DFT results

1. SnPb₂STe₂ (space group P3m1), +0.8% biaxial strain parallel to (0001): r2SCAN+rVV10 strain energy Es 0.859 meV atom⁻¹, mean in-plane stress (negative in compression) 0.558 GPa